r²SCAN+D3(BJ) run on trigonal Ti2SnS3Se3 (P3m1) finished: unit cell volume (Z = 1) = 196.7 Å³
revPBE run on Ni3Pd (Fm-3m) finished: unit cell volume = 199.7 Å³, number of atoms in the cell = 16
HSE run on monoclinic YTh2TaO8 (P2/c) finished: conventional cell volume (24 atoms) = 327.6 Å³
r²SCAN+rVV10 run on monoclinic BiGaTe (Cm) finished: unit cell volume = 418.9 Å³, number of atoms in the cell = 12, volume per atom = 34.91 Å³
DFT-LDA run on hexagonal Ti4PbSn (P-6m2) finished: unit cell volume = 104.9 Å³, number of atoms in the cell = 6
r²SCAN run on orthorhombic Sr2Rh5Zn5 (Pmmm) finished: unit-cell volume (Z = 1) = 208.6 Å³, volume per atom = 17.38 Å³
GGA-PBEsol run on tetragonal CdAgCu (I4mm) finished: unit-cell volume = 94.78 Å³, number of formula units Z = 2
r²SCAN+U run on La4Ni3O9 (Immm) finished: unit-cell volume = 414.7 Å³, number of formula units Z = 2
revPBE run on orthorhombic WCrSiN (Pmm2) (remark: doubtful) finished: unit cell volume = 48.55 Å³, number of atoms in the cell = 4
GGA-PBEsol run on monoclinic Ta2NbAsC2 (Pm) finished: unit cell volume = 84.87 Å³, number of formula units Z = 1
MACE-MPA-0 (machine-learned potential) run on orthorhombic ZrV2Mn (Immm) finished: cell volume (8 atoms) = 117.6 Å³, volume per atom = 14.71 Å³
DFT-LDA run on rhombohedral RuCl2F6 (R-3) finished: conventional cell volume (hexagonal axes, Z = 3) = 379.2 Å³
r²SCAN run on tetragonal Sc5Fe2Bi (P4/mmm) finished: unit cell volume (Z = 1) = 158.2 Å³
r²SCAN run on orthorhombic GdRhZn (Pnma) finished: cell volume V (12 atoms) = 227.3 Å³
rVV10 run on Ge4SOSeTe (Pm) finished: unit-cell volume (8 atoms) = 191.9 Å³
SevenNet-0 (machine-learned potential) run on β2-Na2UF6 finished: volume of the unit cell (9 atoms) = 119.5 Å³